Simulation summary

NiPdIn4 (space group P4/mmm) | DFT-r2SCAN | conventional cell volume (6 atoms) 124.0 Å³
Ta-Nb-Co compound TaNb$_6$Co$_6$ (space group No. 166) | DFT-PBEsol | conventional cell volume (hexagonal axes, 39 atoms) 540.3 Å³
Ca2SnGeSe4 (space group P2/m) | DFT-r2SCAN | conventional cell volume (8 atoms) 207.5 Å³
Hg-Pb compound Hg$_3$Pb (space group No. 65) | DFT-PBEsol | conventional cell volume (Z = 2) 208.5 Å³